Computed values

| crystal | symmetry | functional | result |
|---|---|---|---|
| triclinic C₈H₉Cl₂NO₄ | P-1 | r2SCAN+rVV10 | single-crystal elastic constant C11 36.6 GPa; single-crystal elastic constant C12 13.7 GPa; single-crystal elastic constant C13 15.4 GPa; single-crystal elastic constant C22 18.2 GPa; single-crystal elastic constant C23 7.6 GPa; single-crystal elastic constant C33 25.9 GPa |
| orthorhombic CuYCaTe₂S | Cmcm | r2SCAN meta-GGA | single-crystal elastic constant C11 101 GPa; single-crystal elastic constant C12 30.1 GPa; single-crystal elastic constant C13 26.2 GPa; single-crystal elastic constant C22 89.2 GPa; single-crystal elastic constant C23 33.8 GPa; single-crystal elastic constant C33 102 GPa |
| Ba6ZrS8 | Fm-3m | r2SCAN+rVV10 | single-crystal elastic constant C11 96.0 GPa; single-crystal elastic constant C12 19.6 GPa; single-crystal elastic constant C44 19.7 GPa |
| orthorhombic IrRh₅V₂ | Amm2 | r2SCAN meta-GGA | single-crystal elastic constant C44 164 GPa; single-crystal elastic constant C55 123 GPa; single-crystal elastic constant C66 116 GPa |
| orthorhombic Ir₃Rh₂Y₂B₄ | Fmmm | r2SCAN meta-GGA | single-crystal elastic constant C11 448 GPa; single-crystal elastic constant C12 119 GPa; single-crystal elastic constant C13 119 GPa; single-crystal elastic constant C22 328 GPa; single-crystal elastic constant C23 167 GPa; single-crystal elastic constant C33 418 GPa |
| rhombohedral MgCr₃S₆O₂₄ | R3 | r2SCAN+U | single-crystal elastic constant C15 -0.9 GPa |
| monoclinic NiAgF₅ | C2/c | r2SCAN+U | single-crystal elastic constant C44 4.9 GPa; single-crystal elastic constant C55 23.3 GPa; single-crystal elastic constant C66 16.2 GPa; single-crystal elastic constant C15 -12.8 GPa; single-crystal elastic constant C25 14.2 GPa; single-crystal elastic constant C35 -14.5 GPa |
| orthorhombic GaMgON | Pca2₁ | r2SCAN meta-GGA | single-crystal elastic constant C11 267 GPa; single-crystal elastic constant C12 110 GPa; single-crystal elastic constant C13 96.1 GPa; single-crystal elastic constant C22 245 GPa; single-crystal elastic constant C23 92.4 GPa; single-crystal elastic constant C33 279 GPa |
| La2PtGa8 | P4/mmm | r2SCAN meta-GGA | single-crystal elastic constant C11 151 GPa; single-crystal elastic constant C12 33.4 GPa; single-crystal elastic constant C13 45.7 GPa; single-crystal elastic constant C33 131 GPa; single-crystal elastic constant C44 38.6 GPa; single-crystal elastic constant C66 37.5 GPa |
| orthorhombic MnCuYTe₃ | Cmcm | r2SCAN+rVV10 | single-crystal elastic constant C44 9.0 GPa; single-crystal elastic constant C55 16.7 GPa; single-crystal elastic constant C66 3.0 GPa |
| monoclinic Y₅Si₄ | P2₁/c | r2SCAN meta-GGA | single-crystal elastic constant C11 150 GPa; single-crystal elastic constant C12 47.2 GPa; single-crystal elastic constant C13 38.2 GPa; single-crystal elastic constant C22 150 GPa; single-crystal elastic constant C23 40.9 GPa; single-crystal elastic constant C33 148 GPa |
| monoclinic C₇H₆FNO | P2₁/c | r2SCAN+rVV10 | single-crystal elastic constant C44 8.0 GPa; single-crystal elastic constant C55 4.2 GPa; single-crystal elastic constant C66 8.0 GPa; single-crystal elastic constant C15 0.4 GPa; single-crystal elastic constant C25 4.7 GPa; single-crystal elastic constant C35 3.2 GPa |
| monoclinic RhSbO₄ | P2₁/c | r2SCAN meta-GGA | single-crystal elastic constant C11 298 GPa; single-crystal elastic constant C12 210 GPa; single-crystal elastic constant C13 151 GPa; single-crystal elastic constant C22 244 GPa; single-crystal elastic constant C23 172 GPa; single-crystal elastic constant C33 422 GPa |
| Cd4OS3 | Pmn21 | r2SCAN meta-GGA | single-crystal elastic constant C11 92.7 GPa; single-crystal elastic constant C12 60.9 GPa; single-crystal elastic constant C13 54.6 GPa; single-crystal elastic constant C22 93.4 GPa; single-crystal elastic constant C23 54.8 GPa; single-crystal elastic constant C33 101 GPa |
| orthorhombic Au₄Sr₃ | Immm | r2SCAN meta-GGA | single-crystal elastic constant C44 17.3 GPa; single-crystal elastic constant C55 14.0 GPa; single-crystal elastic constant C66 28.9 GPa |
| monoclinic Zn₅Mn₂ | C2/c | r2SCAN meta-GGA | single-crystal elastic constant C11 153 GPa; single-crystal elastic constant C12 69.3 GPa; single-crystal elastic constant C13 56.3 GPa; single-crystal elastic constant C22 137 GPa; single-crystal elastic constant C23 59.6 GPa; single-crystal elastic constant C33 157 GPa |
| cubic RhFe₄Cr | F-43m | r2SCAN meta-GGA | single-crystal elastic constant C11 247 GPa; single-crystal elastic constant C12 119 GPa; single-crystal elastic constant C44 114 GPa |
| monoclinic indium trichloride | C2/m | r2SCAN+rVV10 | single-crystal elastic constant C46 -1.3 GPa |
| monoclinic Ti₅Se₈ | C2/m | r2SCAN meta-GGA | single-crystal elastic constant C46 -6.6 GPa |
| tetragonal GaRh₂Ta₂Sb | I-42d | r2SCAN meta-GGA | single-crystal elastic constant C11 268 GPa; single-crystal elastic constant C12 145 GPa; single-crystal elastic constant C13 145 GPa; single-crystal elastic constant C33 264 GPa; single-crystal elastic constant C44 87.3 GPa; single-crystal elastic constant C66 88.8 GPa |
| orthorhombic Ni₂Hf₂Si₃ | Cmcm | r2SCAN meta-GGA | single-crystal elastic constant C11 285 GPa; single-crystal elastic constant C12 103 GPa; single-crystal elastic constant C13 138 GPa; single-crystal elastic constant C22 347 GPa; single-crystal elastic constant C23 107 GPa; single-crystal elastic constant C33 294 GPa |
| tetragonal GaIr₄Y₂Si₃ | P-4m2 | r2SCAN meta-GGA | single-crystal elastic constant C11 247 GPa; single-crystal elastic constant C12 167 GPa; single-crystal elastic constant C13 147 GPa; single-crystal elastic constant C33 271 GPa; single-crystal elastic constant C44 61.8 GPa; single-crystal elastic constant C66 71.5 GPa |
| orthorhombic CdLaCsTe₃ | Cmcm | r2SCAN+rVV10 | single-crystal elastic constant C44 4.9 GPa; single-crystal elastic constant C55 16.3 GPa; single-crystal elastic constant C66 14.8 GPa |
| monoclinic In₂ZnSeS₃ | P2/m | r2SCAN+rVV10 | single-crystal elastic constant C11 105 GPa; single-crystal elastic constant C12 44.0 GPa; single-crystal elastic constant C13 22.1 GPa; single-crystal elastic constant C22 103 GPa; single-crystal elastic constant C23 22.1 GPa; single-crystal elastic constant C33 51.5 GPa |
| orthorhombic Zn₅MoTi₆ | Cmmm | r2SCAN meta-GGA | single-crystal elastic constant C44 95.1 GPa; single-crystal elastic constant C55 92.6 GPa; single-crystal elastic constant C66 15.6 GPa |
| rhombohedral Hf₄C₃N | R-3m | r2SCAN meta-GGA | single-crystal elastic constant C11 522 GPa; single-crystal elastic constant C12 118 GPa; single-crystal elastic constant C13 120 GPa; single-crystal elastic constant C33 509 GPa; single-crystal elastic constant C44 202 GPa; single-crystal elastic constant C14 -0.6 GPa |
| tetragonal PdRh₃Sc₄ | P4/mmm | r2SCAN meta-GGA | single-crystal elastic constant C11 224 GPa; single-crystal elastic constant C12 86.3 GPa; single-crystal elastic constant C13 119 GPa; single-crystal elastic constant C33 182 GPa; single-crystal elastic constant C44 55.0 GPa; single-crystal elastic constant C66 49.9 GPa |
| kesterite copper magnesium tin selenide | - | r2SCAN meta-GGA | single-crystal elastic constant C11 76.9 GPa; single-crystal elastic constant C12 50.0 GPa; single-crystal elastic constant C13 50.2 GPa; single-crystal elastic constant C33 78.5 GPa; single-crystal elastic constant C44 32.0 GPa; single-crystal elastic constant C66 31.4 GPa |
| Ba2Zn7F18 | P-1 | r2SCAN meta-GGA | single-crystal elastic constant C24 -3.8 GPa; single-crystal elastic constant C25 -0.3 GPa; single-crystal elastic constant C26 -4.7 GPa; single-crystal elastic constant C34 3.6 GPa; single-crystal elastic constant C35 -4.3 GPa; single-crystal elastic constant C36 1.6 GPa |
| ScNb2Mn3 | P4/mmm | r2SCAN meta-GGA | single-crystal elastic constant C11 128 GPa; single-crystal elastic constant C12 48.0 GPa; single-crystal elastic constant C13 66.0 GPa; single-crystal elastic constant C33 174 GPa; single-crystal elastic constant C44 39.0 GPa; single-crystal elastic constant C66 51.1 GPa |
| rhombohedral Al₇Cu₂LaCa₂ | R-3m | r2SCAN meta-GGA | single-crystal elastic constant C11 140 GPa; single-crystal elastic constant C12 38.1 GPa; single-crystal elastic constant C13 44.2 GPa; single-crystal elastic constant C33 149 GPa; single-crystal elastic constant C44 61.5 GPa; single-crystal elastic constant C14 -2.4 GPa |
| rhombohedral WCa₂SrO₆ | R3 | r2SCAN meta-GGA | single-crystal elastic constant C11 203 GPa; single-crystal elastic constant C12 99.6 GPa; single-crystal elastic constant C13 69.9 GPa; single-crystal elastic constant C33 141 GPa; single-crystal elastic constant C44 47.2 GPa; single-crystal elastic constant C14 3.1 GPa |